GeSiTi (Fdd2, No. 43); TPSS (remark: doubtful: it includes the strain energy of another functional's geometry); excess enthalpy over a mechanical mixture of Fddd TiSi2 and Fddd TiGe2 29.55 meV/atom